Calculated properties

rhombohedral TcBaF6 in R-3 by r²SCAN → mean atoms-in-molecules (AIM) basin volume for Ba 23.1 Å³, mean atoms-in-molecules (AIM) basin volume for Tc 10.4 Å³, mean atoms-in-molecules (AIM) basin volume for F 13.6 Å³
triclinic C14H18F6N2O2 in P-1 by r²SCAN+rVV10 → mean atoms-in-molecules (AIM) basin volume for C 6.7 Å³, mean atoms-in-molecules (AIM) basin volume for H 6.4 Å³, mean atoms-in-molecules (AIM) basin volume for O 17.2 Å³, mean atoms-in-molecules (AIM) basin volume for N 10.8 Å³, mean atoms-in-molecules (AIM) basin volume for F 14.6 Å³
Sc6Co5 in Immm by r²SCAN → mean atoms-in-molecules (AIM) basin volume for Sc 11.8 Å³, mean atoms-in-molecules (AIM) basin volume for Co 22.4 Å³
rhombohedral chromium gallium carbide in R3m by r²SCAN → mean atoms-in-molecules (AIM) basin volume for Cr 9.9 Å³, mean atoms-in-molecules (AIM) basin volume for Ga 16.1 Å³, mean atoms-in-molecules (AIM) basin volume for C 9.7 Å³
tetragonal GaFeZr4 in P4/mcc by r²SCAN → mean atoms-in-molecules (AIM) basin volume for Zr 19.1 Å³, mean atoms-in-molecules (AIM) basin volume for Fe 20.2 Å³, mean atoms-in-molecules (AIM) basin volume for Ga 22.1 Å³
orthorhombic Ti2Zn2BaO7 in Imm2 by r²SCAN → mean atoms-in-molecules (AIM) basin volume for Ba 22.3 Å³, mean atoms-in-molecules (AIM) basin volume for Zn 9.7 Å³, mean atoms-in-molecules (AIM) basin volume for Ti 7.4 Å³, mean atoms-in-molecules (AIM) basin volume for O 13.6 Å³
orthorhombic In2YLa3 in Pmc2_1 by r²SCAN → mean atoms-in-molecules (AIM) basin volume for La 28.8 Å³, mean atoms-in-molecules (AIM) basin volume for Y 23.6 Å³, mean atoms-in-molecules (AIM) basin volume for In 40.5 Å³
monoclinic Sn2PO4 in C2 by r²SCAN+rVV10 → mean atoms-in-molecules (AIM) basin volume for Sn 26.2 Å³, mean atoms-in-molecules (AIM) basin volume for P 2.8 Å³, mean atoms-in-molecules (AIM) basin volume for O 16.9 Å³
TiMn3Ga2C2 in P3m1 by r²SCAN → mean atoms-in-molecules (AIM) basin volume for Ti 9.6 Å³, mean atoms-in-molecules (AIM) basin volume for Mn 9.9 Å³, mean atoms-in-molecules (AIM) basin volume for Ga 17.5 Å³, mean atoms-in-molecules (AIM) basin volume for C 10.1 Å³
CaLaSeS in R3m by r²SCAN+rVV10 → mean atoms-in-molecules (AIM) basin volume for Ca 13.6 Å³, mean atoms-in-molecules (AIM) basin volume for La 23.0 Å³, mean atoms-in-molecules (AIM) basin volume for Se 34.3 Å³, mean atoms-in-molecules (AIM) basin volume for S 30.8 Å³
Au3(AsF6)2F6 in P21/c by r²SCAN+rVV10 → mean atoms-in-molecules (AIM) basin volume for Au 17.4 Å³, mean atoms-in-molecules (AIM) basin volume for As 5.2 Å³, mean atoms-in-molecules (AIM) basin volume for F 13.6 Å³
orthorhombic ZnYFrTe3 in Cmcm by r²SCAN+rVV10 → mean atoms-in-molecules (AIM) basin volume for Fr 43.6 Å³, mean atoms-in-molecules (AIM) basin volume for Y 16.2 Å³, mean atoms-in-molecules (AIM) basin volume for Zn 16.5 Å³, mean atoms-in-molecules (AIM) basin volume for Te 47.3 Å³
monoclinic Pt2Sc2Si in C2/c by r²SCAN → mean atoms-in-molecules (AIM) basin volume for Sc 10.8 Å³, mean atoms-in-molecules (AIM) basin volume for Pt 23.9 Å³, mean atoms-in-molecules (AIM) basin volume for Si 17.4 Å³
monoclinic BeCeRbSe3 in P2_1/m by r²SCAN+rVV10 → mean atoms-in-molecules (AIM) basin volume for Rb 28.1 Å³, mean atoms-in-molecules (AIM) basin volume for Ce 21.1 Å³, mean atoms-in-molecules (AIM) basin volume for Be 2.7 Å³, mean atoms-in-molecules (AIM) basin volume for Se 39.9 Å³
tetragonal FeV3 in P4/mmm by r²SCAN → mean atoms-in-molecules (AIM) basin volume for V 11.7 Å³, mean atoms-in-molecules (AIM) basin volume for Fe 15.4 Å³
rhombohedral Ga2(TeO3)3·3H2O in R3c by r²SCAN → mean atoms-in-molecules (AIM) basin volume for Ga 6.9 Å³, mean atoms-in-molecules (AIM) basin volume for H 1.7 Å³, mean atoms-in-molecules (AIM) basin volume for Te 18.8 Å³, mean atoms-in-molecules (AIM) basin volume for O 14.6 Å³